| Crystal | Space group | Functional | Remark | Total magnetic moment per atom [μB/atom] |
|---|---|---|---|---|
| B$_3$C$_2$CaY | Amm2 | GGA-PBEsol | - | 0.00 |
| PtSrTl$_2$ | Cmcm | GGA-PBE | - | 0.00 |
| CaN$_2$Zn$_2$ | Ibca | r²SCAN | - | 0.00 |
| H$_3$La$_2$Se | P-3m1 | r²SCAN | - | 0.00 |
| ScSiV | P4/nmm | r²SCAN | the magnetic order is undecided | 0.20 |
| ReO3-type O$_3$W | - | r²SCAN | - | 0.00 |
| MoTeSe | P63mc | HSE06+D3 | - | 0.00 |
| antiperovskite Ca$_3$GeN | - | r²SCAN | the magnetic order is undecided | 0.11 |
| Ge$_6$La$_2$Pt | Amm2 | r²SCAN | - | 0.00 |
| Bi$_2$BrClS$_2$ | Pmm2 | vdW-DF3-opt2 | - | 0.00 |
| AlBaGe | P6$_3$/mmc | r²SCAN | - | 0.00 |
| Be2B3 | R-3m | r²SCAN+rVV10 | - | 0.00 |
| Be$_2$BrF$_3$ | C2 | r²SCAN | - | 0.00 |
| ClKO$_2$Se | P2$_1$/m | r²SCAN | - | 0.00 |
| B$_2$C$_2$Y | Pbam | GGA-PBE | - | 0.00 |
| Zr5Ir3N | P4/mmm | r²SCAN | - | 0.00 |
| Al$_3$BCa | I4mm | r²SCAN | - | 0.00 |
| As$_2$B$_4$Cl$_4$ | Fdd2 | r²SCAN+rVV10 | - | 0.00 |
| La2MnTcO6 | R-3 | r²SCAN+U | - | 0.20 |
| Ba$_2$HfS$_4$ | I4/mmm | r²SCAN+rVV10 | - | 0.00 |
| I$_3$IrMo$_2$Te$_4$ | P312 | r²SCAN+D4 | - | 0.00 |
| AlPdY$_2$ | Fm-3m | r²SCAN | - | 0.00 |
| BeW2O7 | Pnn2 | r²SCAN | - | 0.00 |
| AgNbRb$_2$Se$_4$ | Fddd | r²SCAN+rVV10 | - | 0.00 |